NaCo2AlF8 (space group P2/m) | r²SCAN+U | E above hull 35 meV atom⁻¹ | crystallographic density Dx 3.86 g/cm^3
Ba2AcIrO6 (space group C2/m, no. 12) | r2SCAN meta-GGA | E above hull 4 meV atom⁻¹ | cohesive energy 5.65 eV/atom | crystallographic density Dx 8.01 g/cm^3 | formation enthalpy with spin-orbit coupling -2.492 eV/atom
RbLuFeO3 (space group Cmcm, no. 63) | r²SCAN+U | E above hull 198 meV atom⁻¹ | crystallographic density Dx 6.03 g/cm^3
KNiScCl6 (space group P312) | r²SCAN+U+rVV10 | E above hull 18 meV atom⁻¹ | crystallographic density Dx 2.49 g/cm^3
Cs2CoAuI6 (space group Fmmm, no. 69) | r²SCAN+U+rVV10 | E above hull 74 meV atom⁻¹ | crystallographic density Dx 5.44 g/cm^3 | formation enthalpy with spin-orbit coupling -0.779 eV/atom
Rb2UI4Cl2 (space group C2/m) | r²SCAN+U | E above hull 13 meV atom⁻¹ | crystallographic density Dx 4.41 g/cm^3
Cs3TiTe3 (space group C2/m, no. 12) | r²SCAN+rVV10 | E above hull 0.0 meV atom⁻¹ | cohesive energy 3.30 eV/atom | crystallographic density Dx 4.41 g/cm^3 | formation enthalpy with spin-orbit coupling -1.182 eV/atom
C32H22Cl2N2O4Pd (space group P-1) | r²SCAN+rVV10 | E above hull 209 meV atom⁻¹ | cohesive energy 5.34 eV/atom | crystallographic density Dx 1.73 g/cm^3
BaCa2CdBr8 (space group P2/m, no. 10) | r²SCAN+rVV10 | E above hull 69 meV atom⁻¹ | cohesive energy 3.63 eV/atom | crystallographic density Dx 3.99 g/cm^3
SnGe2Si (space group I-42d) | r2SCAN meta-GGA | E above hull 38 meV atom⁻¹ | cohesive energy 3.88 eV/atom | crystallographic density Dx 4.92 g/cm^3 | formation enthalpy with spin-orbit coupling 0.039 eV/atom
KLiMnSe2 (space group I-4m2, no. 119) | r2SCAN meta-GGA | E above hull 0.0 meV atom⁻¹ | cohesive energy 3.44 eV/atom | crystallographic density Dx 3.56 g/cm^3
MnTiO3 (space group P-1, no. 2) | r²SCAN+U | E above hull 61 meV atom⁻¹ | crystallographic density Dx 4.47 g/cm^3; vs measured: MnTiO3 (R-3): density 4.579 g/cm³ (X-ray density)
Li3Co3CrO8 (space group C2/m, no. 12) | r²SCAN+U | E above hull 63 meV atom⁻¹ | crystallographic density Dx 4.83 g/cm^3
SrPrCuTe3 (space group Cmcm, no. 63) | r²SCAN+rVV10 (remark: 4f levels left out) | E above hull 26 meV atom⁻¹ | crystallographic density Dx 6.02 g/cm^3 | formation enthalpy with spin-orbit coupling -1.401 eV/atom
LiAgSn2Cl6 (space group R3, no. 146) | r²SCAN+rVV10 | E above hull 35 meV atom⁻¹ | cohesive energy 3.22 eV/atom | crystallographic density Dx 3.61 g/cm^3 | formation enthalpy with spin-orbit coupling -1.249 eV/atom
HoPaSe4 (space group C2/m, no. 12) | r²SCAN+rVV10 (remark: 4f levels left out) | E above hull 22 meV atom⁻¹ | crystallographic density Dx 6.60 g/cm^3
Cs2LiP (space group Cmcm) | r²SCAN+rVV10 | E above hull 0.0 meV atom⁻¹ | cohesive energy 2.20 eV/atom | crystallographic density Dx 3.67 g/cm^3
ZnMnIn2Br6 (space group P1, no. 1) | r²SCAN+U+rVV10 | E above hull 61 meV atom⁻¹ | crystallographic density Dx 4.18 g/cm^3
C5H3BrO2 (space group Pna21, no. 33) | r²SCAN+rVV10 | E above hull 316 meV atom⁻¹ | cohesive energy 5.04 eV/atom | crystallographic density Dx 2.21 g/cm^3
MgZnTe2 (space group Pmn21, no. 31) | r²SCAN+rVV10 | E above hull 15 meV atom⁻¹ | cohesive energy 2.89 eV/atom | crystallographic density Dx 4.67 g/cm^3 | formation enthalpy with spin-orbit coupling -0.757 eV/atom
MgScO(BO3) (space group Pnma, no. 62) | r2SCAN meta-GGA | E above hull 0.0 meV atom⁻¹ | cohesive energy 6.55 eV/atom | crystallographic density Dx 3.35 g/cm^3; vs measured: density 3.325 g/cm³ (warwickite, X-ray diffraction)
Sn2ClF3 (space group P213, no. 198) | r2SCAN meta-GGA | E above hull 0.0 meV atom⁻¹ | cohesive energy 3.86 eV/atom | crystallographic density Dx 4.57 g/cm^3 | formation enthalpy with spin-orbit coupling -2.107 eV/atom
AuSe2O5 (space group C2/c) | r²SCAN+rVV10 | E above hull 56 meV atom⁻¹ | cohesive energy 3.50 eV/atom | crystallographic density Dx 6.05 g/cm^3 | formation enthalpy with spin-orbit coupling -0.560 eV/atom
NaBaRhH6 (space group F-43m, no. 216) | r2SCAN meta-GGA | E above hull 0.0 meV atom⁻¹ | cohesive energy 3.07 eV/atom | crystallographic density Dx 3.81 g/cm^3